Simulation summary

| Compound | Symmetry | Theory | Result |
|---|---|---|---|
| AgBaLiSe<sub>4</sub>V | I-4, no. 82 | PBEsol | conventional cell volume 400.5 Å³; number of formula units Z 2 |
| RuTi | P4/nmm, no. 129 | r²SCAN | conventional cell volume (4 atoms) 60.08 Å³; volume per atom 15.02 Å³ |
| Al<sub>2</sub>MoTi<sub>3</sub> | P4/mmm, no. 123 | r2SCAN-L | conventional cell volume 96.09 Å³; number of atoms in the cell 6 |
| Hg2S | Pn-3m | PBE | conventional cell volume (6 atoms) 227.5 Å³ |
| AsCsLi<sub>2</sub>O<sub>4</sub> | I-42m, no. 121 | r²SCAN | conventional cell volume (Z = 2) 236.4 Å³ |
| Ag<sub>13</sub>Zn<sub>2</sub> | P-1, no. 2 | r²SCAN | conventional cell volume 258.2 Å³; number of atoms in the cell 15 |
| NOPTh<sub>2</sub> | P3m1, no. 156 | HSE06 | conventional cell volume 95.55 Å³; number of formula units Z 1; volume per atom 19.11 Å³ |
| N<sub>2</sub>PoZr<sub>2</sub> | P-3m1, no. 164 | r2SCAN+rVV10 | conventional cell volume (5 atoms) 86.40 Å³ |